Calculated properties

[r2SCAN-L] V3Te [Pm-3n, cubic]: unit cell volume (8 atoms) = 117.4 Å³
[HSE] Pd5Ge [C2/m, monoclinic]: unit cell volume = 178.9 Å³, number of atoms in the cell = 12
[MACE-MPA-0 (machine-learned potential)] InScAl3N5 [R3m, rhombohedral]: cell volume (hexagonal axes) = 374.6 Å³, number of formula units Z = 3
[r²SCAN] AcLaTl2SeS3 [Pm, monoclinic]: volume of the unit cell (8 atoms) = 249.8 Å³, volume per atom = 31.23 Å³
[PET-OMat-S (machine-learned potential)] Lu4Te3S4 [C2/m, monoclinic]: cell volume V (Z = 2) = 580.9 Å³
[PBE+U] VO2 [Pmn21]: conventional cell volume (Z = 2) = 60.84 Å³
[PET-OMat-S (machine-learned potential)] RuMo [R-3m, rhombohedral]: volume of the unit cell (hexagonal axes, Z = 3) = 88.64 Å³
[GGA-PBE] K2CrCl4 [Cmce, orthorhombic]: conventional cell volume = 787.1 Å³, number of formula units Z = 4